Crystal & Space group & Case & Method & Result \\
\hline
(110)-oriented NNiOSc surface & P4/mmm & NNiOSc-terminated, with NNiOSc beneath & DFT (r2SCAN) & moment within spheres of topmost atoms (Ni) 1.50 μB \\
NiMn(SeO4)2 & P-3m1 & (0001) surface, ending in O over half a plane of Mn and Se & r2SCAN+U & moment within spheres of topmost atoms (Mn) 4.06 μB; moment within spheres of topmost atoms (Ni) 1.72 μB \\
(110)-oriented B20 manganese monogermanide surface & - & Ge-terminated, with MnGe beneath & DFT (r2SCAN) & moment within spheres of topmost atoms (Mn) 3.58 μB \\